Simulation summary

When a L10 NbIr(101)/tetragonal GeO2(110) junction is calculated with r²SCAN+rVV10, the shortest nearest-neighbour distance across the interface is 2.15 Å and the potential step due to the interface dipole is -1.53 eV.

We ran r²SCAN+rVV10 on P6/mmm AlB2(0001) on P3121 BeF2(10-10) and found that its shortest nearest-neighbour distance across the interface is 1.80 Å.

When a cubic Mo3Ge(111)/trigonal Pd3P2S8(0001) junction is calculated with r²SCAN+rVV10, the shortest nearest-neighbour distance across the interface is 2.32 Å and the potential step due to the interface dipole is -1.83 eV.

We ran r²SCAN+rVV10 on a TiSi2(010) (Cmcm)/rhombohedral Ge4As2Te7(0001) junction and found that its shortest nearest-neighbour distance across the interface is 2.68 Å and its potential step due to the interface dipole is -0.61 eV.